r²SCAN gives TaYO4 in P21/c an electron effective mass me* along the c direction of 0.35 m_0, an electron effective mass along [010] of 0.81 m_0 and an electron effective mass perpendicular to the bc plane of 12 m_0.
r²SCAN+rVV10 predicts that the MoO3(100)/ZnGa2O4(100) interface has an ideal work of separation (W_sep) of 0.813 J/m2 and a d_min (film–substrate) of 1.90 Å.
r²SCAN and r²SCAN+rVV10 predicts that I-WCu2S4 in I-42m has an optical dielectric constant of 6.31, an ionic part of the relative permittivity of 0.35, a RI of 2.51, a refractive index anisotropy (Δn) of 0.448, a sub-bandgap reflectance of 0.185 and an electronic polarisability of 22.4 Å³ per formula unit.
r²SCAN+rVV10 predicts that LiPbInCl6 in P-31c has a mh* (ab plane) of 1.6 m_0 and an effective hole mass along the crystallographic c axis of 0.74 m_0.